Computed values

Cu2GeS3 (copper germanium sulfide) (Imm2, #44), Cu-site Mg (MgCu), at the allowed chemical potentials that minimize its formation energy
functional: r2SCAN with HSE06 band edges
remark: further charges may be stable
formation energy (EF = Eg/2): 0.71 eV

LiBeP (P4/nmm, #129), P-site S (SP), at the allowed chemical potentials that minimize its formation energy
functional: r2SCAN with HSE06 band edges
formation energy (EF = Eg/2): 0.93 eV